First-principles data

compound & symmetry & case & method & remark & result \\
\hline
La$_6$RhTe$_2$ & P-62m & - & r2SCAN+rVV10 & - & calculated E$_{gap}$ 0.0 eV \\
MgLu2N & P63/mmc & on the lattice of MgSc2N & HSEsol & doubtful: the k-mesh, or the interpolation on it, may be too coarse & density of states N(E) averaged over approximately E$_F$ ± 0.2 eV 0.727 states/eV per atom \\
V$_4$W$_4$Mo$_5$ & C2/m & - & DFT (r2SCAN) & - & shortest V–V distance 2.62 Å; shortest V–Mo bond length 2.63 Å; shortest W–Mo bond length 2.65 Å \\
Ti$_7$MoN$_8$ & Fm-3m & - & DFT (r2SCAN) & In frozen waves, with the same functional and other k-points, the mode nearest to the one at 48i cm⁻¹ lies at 81i, so that frequency is doubtful & frequency-pressure slope of the highest phonon mode 3.3 cm-1/GPa; −∂ln ν/∂ln V for the topmost phonon mode 1.60; minimum mode Grüneisen parameter for frequencies at or above 50 cm-1 1.39; bulk modulus 304 GPa \\
Ca$_3$VN$_3$ & Cmcm & Vac$_{\mathrm{Ca}}$, 4c site (0, 0.11, 0.25), most favorable growth conditions for this defect & r2SCAN with HSE06 band edges & further charges may be stable & defect formation energy E^f for a mid-gap Fermi level 2.60 eV \\
CaZr$_2$Ir$_2$ & I4/mmm & biaxially strained by +3% in the (001) plane, cell otherwise fixed & LAK & - & calculated E$_{gap}$ 0.0 eV \\
WMoS$_4$ & Amm2 & Nb$_{\mathrm{Mo}}$ & hybrid DFT (HSE06) & - & acceptor level (0/−) above E$_v$ 0.10 eV; acceptor level (0/−) below E$_c$ 1.43 eV \\
Hf$_3$ZrGe$_4$Sb$_4$ & I4mm & under an applied pressure of 4 GPa & HISS & - & density of states N(E) averaged over approximately E$_F$ ± 0.4 eV 0.252 states/eV per atom \\
ZnHg2STe2 & P3m1 & - & PET-MAD-S 1.6 (machine-learned potential) & - & bulk modulus K 45 GPa \\
Ru$_5$Si$_3$(110) on SrH$_2$(100) & - & - & r2SCAN+rVV10 & this method failed a lab check: work of separation & interface separation energy 2.27 J/m2 \\
Al$_2$B$_4$As$_3$PSb$_2$ & Cm & uniaxial strain ε = -3% along [010] & r2SCANh+SOC & - & calculated E$_{gap}$ 0.7 eV \\
C$_{11}$H$_{12}$N$_6$O$_3$ & Cc & - & r2SCAN+rVV10 shifted to the HSE06 gap & - & direct-transition absorption onset at α = 1 × 10⁴ cm⁻¹ 4.19 eV; calculated absorption edge offset above E$_g$ 0.04 eV; direct-transition absorption onset at α = 10 × 10⁴ cm⁻¹ 4.27 eV; α$_{direct}$ at λ = 589 nm 0.00 per μm; theoretical maximum power conversion efficiency of a 0.5 μm thick solar cell from direct absorption 0.0 % \\
In$_2$Ti$_2$O$_7$ & C2/m & Mg$_{\mathrm{In}}$ & r2SCAN with HSE06 band edges & - & number of unpaired spins in charge state +2 1; number of unpaired spins in charge state +1 0.00; number of unpaired spins in charge state 0 1; number of unpaired spins in charge state -1 0.00 \\
Nb$_5$Ir & Cmmm & - & DFT (r2SCAN) & - & a-axis length 4.567 Å; unit cell dimension b 9.820 Å; cell length c 4.599 Å; ρ 10.57 g/cm3; average nearest-neighbour interatomic distance 2.796 Å \\
(10-10)-oriented Ca$_3$Mg$_2$Cu$_2$Sb$_4$ surface & P-3m1 & terminated by half a layer of Ca over MgCuSb$_2$ & r2SCAN+rVV10 & - & average surface stress (f$_{xx}$ + f$_{yy}$)/2 (positive in tension) 0.1 N/m \\
Na$_5$Er$_4$Si$_4$O$_{16}$F & I-4 & - & DFT (r2SCAN) & - & in-plane (ab) hole effective mass 20 m_e; m*$_h$,∥c 4.3 m_e \\
amorphous Al–Si–Mg–Sc–O (16.9 at.% Al, 14.7 at.% Si, 3 at.% Mg, 3 at.% Sc and 62.3 at.% O) & - & - & hybrid DFT (HSE06) & a learned potential made the glass & calculated gap with tail states 5.736 eV \\
cesium rubidium indium fluoride Cs2RbInF6 & Fm-3m & - & SOGGA & - & cell volume per atom 21 Å³ per atom \\
SmOF & R-3m & hole transport & hybrid DFT (HSE06) & - & thermopower S with 1e+18 carriers/cm³ at 600 K 770 μV K⁻¹; thermopower S with 1e+19 carriers/cm³ at 600 K 572 μV K⁻¹; thermopower S with 1e+20 carriers/cm³ at 600 K 373 μV K⁻¹; thermopower S with 1e+21 carriers/cm³ at 600 K 176 μV K⁻¹ \\
La$_2$SiO$_5$ & C2/c & - & DFT (r2SCAN) & - & elastic constant C$_{11}$ 95.6 GPa; elastic constant C$_{12}$ 28.7 GPa; elastic constant C$_{13}$ 5.9 GPa; elastic constant C$_{22}$ 169 GPa; elastic constant C$_{23}$ 77.4 GPa; elastic constant C$_{33}$ 125 GPa \\
Cr5Ga & P-3m1 & (10-13) surface & DFT (r2SCAN) & - & electron work function 4.0 eV \\
SrHg$_2$As$_2$ & P-3m1 & - & HSE06 with spin-orbit coupling & - & energy gap E$_g$ from HSE06 with spin-orbit interaction 0.00 eV \\
AgAu6Al2 & Amm2 & - & DFT (r2SCAN) & - & Ag 4d partial density of states at the Fermi level per eV per Ag atom 0.038; Au 5d partial density of states at the Fermi level per eV per Au atom 0.056; Al 3p partial density of states at the Fermi level per eV per Al atom 0.32 \\
Y$_3$Ag$_2$Au & P-3m1 & - & DFT (r2SCAN) & - & Im ε$_{inter}$ at ħω = 0.5 eV 69; Im ε$_{inter}$ at ħω = 0.75 eV 55; Im ε$_{inter}$ at ħω = 1 eV 24; Im ε$_{inter}$ at ħω = 1.25 eV 11; Im ε$_{inter}$ at ħω = 1.5 eV 6.8; Im ε$_{inter}$ at ħω = 2 eV 5.7 \\
Fe$_2$Pd$_5$Pt$_5$ & C2/m & - & DFT (r2SCAN) & - & bulk resistivity times mean free path along the axis where the product is largest 14.3 ×10⁻¹⁶ Ω m²; degree of transport spin polarisation 52 % \\
GaAl$_3$N$_4$ & Pmn2$_1$ & - & hybrid DFT (HSE06) & - & cell volume per atom 11 Å³ per atom \\
FrSbF6 & R-3 & - & DFT (r2SCAN) & - & energy above the convex hull 0.0 meV/atom; ρ 5.01 g/cm3; formation energy E$_f$ calculated with spin–orbit coupling (SOC) -2.775 eV per atom \\
Mg$_2$Ga$_2$Se$_5$ & P-3m1 & conduction electrons & r2SCAN with spin–orbit coupling & The undoped crystal's own electrons and holes change the coefficient by 10 μV/K or more up to 10¹⁸ per cm³ at 900 K, and the second set's often at heavier doping and lower temperature too. Those values hang on the gap, and on giving electrons and holes the same relaxation time. r2SCAN usually makes a gap too narrow. HSE06 gives these bands a gap of 1.24 eV & maximum power factor divided by relaxation time at room temperature 1.6 ×10¹⁰ W/(m K² s); maximum power factor divided by relaxation time at 600 K 4.6 ×10¹⁰ W/(m K² s) \\
Ba$_2$Co(OH)$_6$ & P2$_1$/c & - & r2SCAN+U & - & electric field gradient V$_{zz}$ at Ba 5.77 ×10²¹ V/m²; (V$_{xx}$ − V$_{yy}$)/V$_{zz}$ at the Ba site 0.57; size of the Ba NMR quadrupolar coupling C$_Q$ 32.9 MHz; highest Ba NQR frequency 17.3 MHz; electric field gradient V$_{zz}$ at Co 10.1 ×10²¹ V/m²; (V$_{xx}$ − V$_{yy}$)/V$_{zz}$ at the Co site 0.16 \\
C$_6$H$_5$BrN$_2$ & P2$_1$/c & - & r2SCAN+rVV10 shifted to the HSE06 gap & - & refractive index for 589 nm light polarised at an angle of 28° to the a-axis 1.69; refractive index for 589 nm light polarised parallel to the b-axis 1.98; n at 589 nm along the indicatrix axis 57° from the crystallographic c axis 2.11 \\
Mo2SeTe3 & Cm & sheet, 2 layers & rVV10 & doubtful & surface ionization potential (IP) 5.2 eV \\
SrTi4(PO4)6 & R-3 & at 300 K & DFT (r2SCAN) & - & lattice thermal conductivity along the a axis within a single 100 nm grain 1.3 W/(m·K); lattice contribution to the thermal conductivity along b within one grain of size 100 nm 1.3 W/(m·K); grain-interior phonon thermal conductivity parallel to c at 100 nm grain size 1.5 W/(m·K) \\